Computed values

Ti₃V (Fm-3m, No. 225) was studied in vdW-DF2 (remark: doubtful), where its volume of the unit cell (16 atoms) equals 272.4 Å³ and its volume per atom equals 17.03 Å³.

MgZr3N (Pm-3m) was studied in r2SCAN meta-GGA, where its volume of the unit cell (5 atoms) equals 92.26 Å³.

Al₂BiScO₆ (R3, No. 146) was studied in MACE-MPA-0 (machine-learned potential), where its volume of the unit cell (hexagonal axes) equals 324.1 Å³ and its number of formula units Z equals 3.

Within HISS, In₂AlTe₂S₂ (Cm, No. 8) is found to have a volume of the unit cell (Z = 2) of 351.7 Å³.

Within r2SCAN meta-GGA, TaTiCaLiO₆ (P2₁, No. 4) is found to have a volume of the unit cell (Z = 2) of 223.4 Å³.

Within r2SCAN+U, Mo₂V₄O₁₃ (P1, No. 1) is found to have a volume of the unit cell (Z = 1) of 235.6 Å³.

Within GGA-PBEsol, AlGa₇Sb₃As₅ (Pm, No. 6) is found to have a volume of the unit cell of 397.2 Å³, a number of atoms in the cell of 16 and a volume per atom of 24.82 Å³.

Al₂Pt₄MgY (R-3m, No. 166) was studied in r2SCAN meta-GGA, where its volume of the unit cell (hexagonal axes) equals 406.8 Å³ and its number of atoms in the cell equals 24.

BiSr₄As (Cmcm, No. 63) was studied in GGA-PBEsol, where its volume of the unit cell equals 835.2 Å³ and its number of atoms in the cell equals 24.

Within r2SCAN meta-GGA, Li8GeO6 (Cm) is found to have a volume of the unit cell (30 atoms) of 282.6 Å³ and a volume per atom of 9.420 Å³.

Within r2SCAN meta-GGA, Sn4GePb3 (Pmm2) is found to have a volume of the unit cell (Z = 1) of 288.3 Å³ and a volume per atom of 36.04 Å³.

Within PBE+D3(BJ), Re2S3Se (P-3m1) is found to have a volume of the unit cell of 206.4 Å³ and a number of atoms in the cell of 12.